Calculations on the titanium molybdenum sulfide Ti2MoS4 (space group C2/m) with r²SCAN yield a volume of the unit cell (Z = 2) of 240.1 Å³ and a volume per atom of 17.15 Å³. With BLYP, we obtain for fluorite-type YH2 a unit-cell volume (Z = 4) of 145.2 Å³. With PET-OMat-S (machine-learned potential), we obtain for Zr6GaSn (space group P-6m2) a cell volume (8 atoms) of 173.0 Å³ and a volume per atom of 21.62 Å³. Calculations on ordered Hf0.5Ti0.5Si2 (space group F222) with PBE yield a conventional cell volume (24 atoms) of 365.9 Å³ and a volume per atom of 15.25 Å³. With MACE-MPA-0 (machine-learned potential), we obtain for PtAl4Ga intermetallic (space group P4/mmm) a conventional cell volume (Z = 1) of 107.3 Å³. Calculations on the iridium molybdenum tungsten oxide Ir2MoWO10 (space group Cm) with PBEsol yield a unit cell volume of 363.6 Å³ and a number of formula units Z of 2. Calculations on KInBrCl (space group P4mm) with r²SCAN+rVV10 yield a cell volume V of 132.4 Å³ and a number of atoms in the cell of 4. With PET-OMAD-S (machine-learned potential), we obtain for ordered Al0.5Ga0.5As0.5P0.5 (space group Pmm2) a unit-cell volume of 171.9 Å³, a number of atoms in the cell of 8 and a volume per atom of 21.49 Å³. Calculations on the cesium bismuth indium iodide CsBiIn2I6 (space group R3) with r²SCAN+rVV10 yield a volume of the conventional unit cell (hexagonal axes, Z = 3) of 1414 Å³ and a volume per atom of 47.14 Å³. With HSE06, we obtain for chalcopyrite BeSiN2 (space group I-42d) a conventional cell volume (Z = 4) of 132.3 Å³. With r²SCAN, we obtain for the vanadium oxide V6O13 (space group C2/m) a volume of the unit cell (Z = 2) of 431.7 Å³. Calculations on Sr2Hg3ZnGa4 (space group P-4m2) with PET-OMat-S (machine-learned potential) yield a unit cell volume of 240.8 Å³ and a number of formula units Z of 1. Calculations on Bi7FeGa16S32 (space group I4) with r²SCAN yield a volume of the unit cell (Z = 2) of 2745 Å³. With r²SCAN, we obtain for VOsB4 (space group P63/mmc) a cell volume of 103.0 Å³ and a number of atoms in the cell of 12. Calculations on the cadmium gallium oxide CdGa2O4 (space group Cc) with SevenNet-l3i5 (machine-learned potential) yield a unit cell volume (Z = 4) of 391.2 Å³. Calculations on InBi2GaO6 (space group R3) with SevenNet-0 (machine-learned potential) yield a unit cell volume (hexagonal axes) of 412.8 Å³ and a number of formula units Z of 3.